Computed values

[r²SCAN with HSE06 band edges] Y2OS2 (P21/c), N_O: transition level above valence band (+3/+2) = 0.21 eV, transition level below conduction band (+3/+2) = 3.37 eV, transition level above valence band (+2/+1) = 0.42 eV, transition level below conduction band (+2/+1) = 3.16 eV, transition level above valence band (+1/-1) = 0.94 eV, transition level below conduction band (+1/-1) = 2.65 eV